Calculations on Ti2GeO in R3m with WC yield a volume of the conventional unit cell (hexagonal axes) of 151.4 Å³ and a number of formula units Z of 3.
With r2SCAN+rVV10, we obtain for PtReS₄ (platinum rhenium sulfide) in C2/m a unit cell volume of 219.5 Å³ and a number of formula units Z of 2.
With r2SCAN, we obtain for the Sr-Au-Al compound SrAu₂Al in Pnma a volume of the conventional unit cell (16 atoms) of 356.3 Å³ and a volume per atom of 22.27 Å³.
With r2SCAN+rVV10, we obtain for AtCl₆Li in R-3 a volume of the unit cell (hexagonal axes, 24 atoms) of 601.0 Å³.
With r2SCAN+U, we obtain for FeV(PO4)2F2 in P-1 a unit cell volume (Z = 1) of 162.7 Å³.
With WC, we obtain for lead titanate in P4mm a unit-cell volume of 61.52 Å³ and a number of atoms in the cell of 5.
With r2SCAN, we obtain for KLaZn₂O₄ (potassium lanthanum zinc oxide) in P-3m1 a cell volume of 121.7 Å³ and a number of atoms in the cell of 8.
Calculations on Zr35Ti36MnAl36 in R-3m with PBEsol yield a unit cell volume (hexagonal axes) of 5816 Å³, a number of atoms in the cell of 324 and a volume per atom of 17.95 Å³.
Calculations on Rb₃NbO₈ (rubidium niobium oxide) in I-42m with MACE-MPA-0 (machine-learned potential) yield a unit cell volume of 425.4 Å³ and a number of atoms in the cell of 24.
With r2SCAN, we obtain for Cd3Ag3Al2 in P-62m a unit cell volume (8 atoms) of 156.1 Å³.
With r2SCAN, we obtain for N₂TeU₂ in I4/mmm a unit cell volume (Z = 2) of 194.9 Å³ and a volume per atom of 19.49 Å³.
Calculations on rhombohedral graphite (C) in R-3m with r2SCAN+rVV10 yield a conventional cell volume (hexagonal axes, 6 atoms) of 52.13 Å³.
With GFN1-xTB (tight binding), we obtain for InGa3P3As in P1 a unit-cell volume (8 atoms) of 186.8 Å³.
With SCAN, we obtain for MgHfN₂ (magnesium hafnium nitride) in R-3m a conventional cell volume (hexagonal axes) of 132.2 Å³ and a number of atoms in the cell of 12.
Calculations on Cd₃SeTe₂ in I-4m2 with SG4 yield a conventional cell volume (12 atoms) of 385.8 Å³.
Calculations on AsNb₄P₃ in C2 with r2SCAN yield a volume of the conventional unit cell of 261.3 Å³ and a number of formula units Z of 2.